DFT results

NbV3Mo6 [P-1] | DFT-r2SCAN | g(E$_{F}$) 0.59 per eV per atom
Au$_{6}$GaMg$_{5}$ [Immm] | DFT-r2SCAN | g(E$_{F}$) 0.26 per eV per atom
Ti4VZn [C2/m] | DFT-r2SCAN | g(E$_{F}$) 0.71 per eV per atom
N$_{2}$TiW [P4/mmm] | DFT-r2SCAN | g(E$_{F}$) 0.50 per eV per atom